First-principles data

formula & symmetry & system & functional & electron effective mass [electron masses] \\
\hline
Ge2SnN4 & R3m & - & r2SCAN meta-GGA & 0.16 \\
PaMgRb$_2$Se$_4$ & P2/m & - & r²SCAN+rVV10 & 39.00 \\
Cu$_2$BeI$_4$ & I$\bar{4}$2m & - & DFT-LDA & 0.24 \\
C$_{26}$H$_6$F$_4$N$_4$S$_4$ & P$\bar{1}$ & - & r²SCAN+rVV10 & 1.70 \\
ordered GaSe$_{0.75}$S$_{0.25}$ & P6$_3$mc & pressure: 4.5 GPa & rev-vdW-DF2 & 0.37 \\
SrVO3 & Cmcm & - & r²SCAN+U & 2.00 \\
GaIrNbLi & F$\bar{4}$3m & - & TASK & 0.27 \\
barium yttrium oxide & Fd$\bar{3}$m & - & r2SCAN meta-GGA & 0.47 \\